First-principles data

At the HSE06+D3(BJ) level, H2InI3Br2 [P1] shows an electron effective mass of 0.73 mₑ.

According to r2SCAN+rVV10, RbAgBaBr4 [P2_1/m, monoclinic] has an electron effective mass of 0.40 mₑ.

At the r2SCAN+rVV10 level, Tl2RuBrCl5 [Fmm2, orthorhombic] shows an electron effective mass of 5.40 mₑ.

At the r²SCAN level, ScGa3Al3N7 [Cm, monoclinic] (-3% axial strain in the [010] direction) shows an electron effective mass of 0.30 mₑ.

At the r2SCAN+rVV10 level, NH4(HF)7F [P2_1/c, monoclinic] shows an electron effective mass of 0.60 mₑ.

At the r2SCAN+D3(BJ) level, AuS2Cl [C222_1, orthorhombic] (remark: doubtful) shows an electron effective mass of 0.94 mₑ.

According to r2SCAN+U, Bi2FeInO6 [R3, rhombohedral] has an electron effective mass of 15.00 mₑ.

At the r2SCAN+rVV10 level, CrTe3 [P21/c] shows an electron effective mass of 0.84 mₑ.

At the SOGGA level, Ba3Se2Te [P-3m1, trigonal] shows an electron effective mass of 0.37 mₑ.

At the r²SCAN level, LiSnO(AsO4) [C2/c, monoclinic] shows an electron effective mass of 0.38 mₑ.

At the r2SCAN+rVV10 level, Sr2MnSnO6 [I4/m, tetragonal] (remark: doubtful) shows an electron effective mass of 0.68 mₑ.

At the PBEsol+D3(BJ)-ATM level, RbK2P [Fm-3m, cubic] shows an electron effective mass of 0.18 mₑ.

According to r²SCAN, AuGeTeO6 [C2/c, monoclinic] has an electron effective mass of 2.50 mₑ.

At the r2SCAN+rVV10 level, Hf2SnSSe5 [P3m1, trigonal] (+1% (0001) biaxial strain) shows an electron effective mass of 0.46 mₑ.

At the r²SCAN level, GaPO4 [Cc, monoclinic] shows an electron effective mass of 0.51 mₑ.

According to r2SCAN+rVV10, Cd2AsCl2 [P21/c] has an electron effective mass of 0.47 mₑ.

At the r2SCAN+rVV10 level, Tl6SnCl8 [R-3] shows an electron effective mass of 1.20 mₑ.

At the r2SCAN+D4 level, KNaCa2F2Br4 [Amm2, orthorhombic] shows an electron effective mass of 0.40 mₑ.

At the r²SCAN level, YHfF7 [P2_1, monoclinic] shows an electron effective mass of 2.20 mₑ.

According to r2SCAN+rVV10, C16H12FeN8 [C2/c] has an electron effective mass of 15.00 mₑ.

At the r²SCAN level, InSb2Se [P-1] shows an electron effective mass of 0.47 mₑ.

According to vdW-DF2, CaTa2O6 [C2/m, monoclinic] has an electron effective mass of 1.33 mₑ.

At the r²SCAN level, Ba4Sn3O10 [Cmce, orthorhombic] shows an electron effective mass of 0.41 mₑ.

According to r2SCAN+U, KCo(HCO2)3 [C2/c, monoclinic] has an electron effective mass of 11.00 mₑ.